Simulation summary

formula  space group  system  expt.  functional  remark  theoretical energy band gap [eV]
CaMn2NP (100)  Cmcm, No. 63  7.1 Å thick film  -  PBEsol+DMFT  -  0.00
Eu6SbO12  R-3  -  -  HSE06  -  0.00
HfW2C2  Immm, No. 71  -  -  PBEsol  -  0.00
Pb2Hf2ZrO8  C2/m, No. 12  -  -  HSE06  -  4.50
TlGa3Al2Sb6  P3m1  -  -  r2SCAN  -  0.00
lonsdaleite-type Sn  -  -  Sn (α): band gap = 0.0 eV (0 K, direct)  r2SCAN  -  0.00
Hf3V2In  Cmmm, No. 65  -  -  HSE06  -  0.00
MgCu2SiSSe3  Cm, No. 8  (001)-plane biaxial strain: -0.8%  -  HSE06  -  2.24
ordered Zr0.5Ti1.5Pt2InSb  C2, No. 5  lattice fixed to that of ZrTi3Ni4In2Sb2  -  r2SCAN0  -  2.27
KDyS2  R-3m, No. 166  -  -  r2SCAN  4f levels left out  2.69
LiHoS2  R-3m  -  -  HSE06  4f levels left out  2.88
BaRh2Bi2  I4/mmm, No. 139  -  -  rev-vdW-DF2  -  0.00
ordered Al0.25Ga0.75SF  P3m1, No. 156  -  -  rVV10  -  2.93
Zr2.625Rh0.375N4  Pnma, No. 62  disordered solid solution  -  HSE06  -  1.01
CoCN2  P6_3/mmc, No. 194  -  -  optPBE-vdW  -  0.00
Cs5H4Br  C2/m, No. 12  -  -  HSE06  -  3.86